Computed values

revPBE predicts that FeB-type MnB (space group Pnma) has a net magnetic moment of 1.84 μB/formula unit.